| crystal | symmetry | functional | result |
|---|---|---|---|
| MgPd2Zn3 | C2/c, #15 | DFT (r2SCAN) | bulk resistivity times mean free path along the axis where the product is largest 16.1 ×10⁻¹⁶ Ω m² |
| Sc2Pd3Cu4 | C2/m, #12 | DFT (r2SCAN) | bulk resistivity times mean free path along the axis where the product is largest 15.2 ×10⁻¹⁶ Ω m² |
| Zr2Si | Pnma, #62 | DFT (r2SCAN) | bulk resistivity times mean free path along the axis where the product is largest 25.2 ×10⁻¹⁶ Ω m² |
| Ba3PdAg3 | C2/m, #12 | DFT (r2SCAN) | bulk resistivity times mean free path along the axis where the product is largest 37.3 ×10⁻¹⁶ Ω m² |
| LaMg3Si2 | C2/m | DFT (r2SCAN) | bulk resistivity times mean free path along the axis where the product is largest 101 ×10⁻¹⁶ Ω m² |
| SrGa2Al4 | Cmmm | DFT (r2SCAN) | bulk resistivity times mean free path along the axis where the product is largest 14.5 ×10⁻¹⁶ Ω m² |
| Ni2RhPd | I4/mmm, #139 | DFT (r2SCAN) | bulk resistivity times mean free path along the axis where the product is largest 8.06 ×10⁻¹⁶ Ω m²; charge-current spin polarization Pj 22 % |
| Ti2Fe5AlB2 | P4/mbm, #127 | DFT (r2SCAN) | bulk resistivity times mean free path along the axis where the product is largest 42.1 ×10⁻¹⁶ Ω m²; charge-current spin polarization Pj 38 % |
| HfMn8Al3 | P3m1, #156 | DFT (r2SCAN) | bulk resistivity times mean free path along the axis where the product is largest 42.5 ×10⁻¹⁶ Ω m² |
| Y2Pd6P3 | P-62m, #189 | DFT (r2SCAN) | bulk resistivity times mean free path along the axis where the product is largest 24.3 ×10⁻¹⁶ Ω m² |
| Y3GaS2 | Immm, #71 | DFT (r2SCAN) | bulk resistivity times mean free path along the axis where the product is largest 48.5 ×10⁻¹⁶ Ω m² |
| Th3AgC | Cmcm, #63 | DFT (r2SCAN) | bulk resistivity times mean free path along the axis where the product is largest 22.6 ×10⁻¹⁶ Ω m² |
| TiPdAl5 | P4/mmm, #123 | DFT (r2SCAN) | bulk resistivity times mean free path along the axis where the product is largest 29.3 ×10⁻¹⁶ Ω m² |
| La3Fe7Al2 | R-3m, #166 | DFT (r2SCAN) | bulk resistivity times mean free path along the axis where the product is largest 33.3 ×10⁻¹⁶ Ω m² |
| LaPtGa2 | Cmcm, #63 | DFT (r2SCAN) | bulk resistivity times mean free path along the axis where the product is largest 26.3 ×10⁻¹⁶ Ω m² |
| Ba2CuAgN | P21/m | r2SCAN+rVV10 | bulk resistivity times mean free path along the axis where the product is largest 292 ×10⁻¹⁶ Ω m² |